Simulation summary

Task: estimate the r2SCAN result for Pt2TaLi (space group #12).
Answer: volume of the unit cell 362.6 Å³ and number of formula units Z 6

Q: What does r²SCAN+rVV10 give for Bi3Se4 (space group #65)?
A: The volume of the unit cell is 418.2 Å³ and the number of atoms in the cell is 14.

Task: estimate the PET-OMat-S (machine-learned potential) result for Cd6S5Te (space group #156).
Answer: unit cell volume (12 atoms) 332.4 Å³

Task: estimate the r²SCAN+rVV10 result for Li2RuVO6 (space group R3).
Answer: conventional cell volume (hexagonal axes, 30 atoms) 282.9 Å³

Q: What does r2SCAN give for RuNbZr2 (space group #123)?
A: The unit cell volume (Z = 1) is 75.40 Å³.

Q: What does SevenNet-0 (machine-learned potential) give for Cu4PbCdO6 (space group #25)?
A: The cell volume is 162.3 Å³ and the number of formula units Z is 1.

Task: estimate the PBEsol result for Al2NiSc (space group #63).
Answer: unit cell volume 249.1 Å³ and number of atoms in the cell 16

Q: What does PET-OMat-S (machine-learned potential) give for Ni2Pt2GeSi (space group #187)?
A: The unit cell volume is 79.75 Å³, the number of formula units Z is 1 and the volume per atom is 13.29 Å³.

Task: estimate the r2SCAN result for AlIn6As7 (space group #160).
Answer: volume of the conventional unit cell (hexagonal axes) 1161 Å³, number of formula units Z 3 and volume per atom 27.65 Å³

Q: What does AM05 give for LaYN2 (space group P4/mmm)?
A: The unit cell volume is 65.96 Å³ and the number of atoms in the cell is 4.

Q: What does PBEsol give for GaPd4Pt4 (space group #139)?
A: The unit-cell volume is 262.9 Å³ and the number of atoms in the cell is 18.

Q: What does r2SCAN give for Au4Pd2Ti (space group #12)?
A: The unit cell volume is 228.9 Å³ and the number of atoms in the cell is 14.

Q: What does BEEF-vdW give for Ni3C (space group R-3c)?
A: The unit cell volume (hexagonal axes) is 240.9 Å³ and the number of formula units Z is 6.

Task: estimate the Stillinger-Weber (force field) result for ZnCd5Se5Te (space group #143).
Answer: unit cell volume 333.0 Å³, number of atoms in the cell 12 and volume per atom 27.75 Å³

Task: estimate the r²SCAN+rVV10 result for Bi2Mg2Ac (space group #164).
Answer: volume of the conventional unit cell 160.1 Å³ and number of formula units Z 1

Task: estimate the r2SCAN result for Sr2CmSbO6 (space group #14).
Answer: volume of the conventional unit cell (20 atoms) 293.0 Å³ and volume per atom 14.65 Å³

Q: What does OFR2 give for Mo2P3 (space group #187)?
A: The unit cell volume (5 atoms) is 77.31 Å³.

Q: What does PBE+D3 give for Zn3CdS4 (space group #215)?
A: The volume of the conventional unit cell is 166.1 Å³ and the number of formula units Z is 1.

Q: What does r2SCAN give for TiTaB4 (space group Immm)?
A: The unit cell volume (12 atoms) is 105.7 Å³.

Task: estimate the HISS result for Ni6Zr2HfMg3 (space group #71).
Answer: conventional cell volume 354.7 Å³, number of formula units Z 2 and volume per atom 14.78 Å³

Q: What does r2SCAN give for Tb2SrSe4 (space group #62)?
A: The cell volume V is 785.7 Å³ and the number of formula units Z is 4.

Q: What does r2SCAN give for ScTbGe (space group #139)?
A: The unit cell volume is 279.6 Å³ and the number of formula units Z is 4.

Q: What does LDA give for GaIn4Sb2As3 (space group #8)?
A: The volume of the unit cell is 575.3 Å³ and the number of formula units Z is 2.

Q: What does r2SCAN give for Sn2Zn2ScY (space group #194)?
A: The unit cell volume (Z = 2) is 261.5 Å³.

Task: estimate the PBEsol result for HfSnO4 (space group R-3m).
Answer: unit-cell volume (hexagonal axes) 194.3 Å³ and number of atoms in the cell 18

Task: estimate the PBEsol result for Al6Eu2LaGe6 (space group #162).
Answer: volume of the conventional unit cell (15 atoms) 323.5 Å³

Task: estimate the r2SCAN result for Au2Cu2InSn (space group I4mm).
Answer: conventional cell volume 214.4 Å³, number of formula units Z 2 and volume per atom 17.87 Å³

Task: estimate the r²SCAN+rVV10 result for Li3Mn2Cr3Se8 (space group P-3m1).
Answer: volume of the unit cell (Z = 1) 293.1 Å³ and volume per atom 18.32 Å³

Q: What does PBEsol give for Cs6OCl4 (space group #167)?
A: The volume of the unit cell (hexagonal axes, Z = 6) is 2465 Å³.

Task: estimate the MACE-MPA-0 (machine-learned potential) result for ErTl3 (space group Pm-3m).
Answer: unit-cell volume (4 atoms) 107.8 Å³

Task: estimate the r2SCAN result for CsK3Ag2As2 (space group Pm).
Answer: cell volume V 254.0 Å³ and number of atoms in the cell 8

Task: estimate the AM05 result for GeNi2O4 (space group #121).
Answer: volume of the conventional unit cell 176.6 Å³ and number of atoms in the cell 14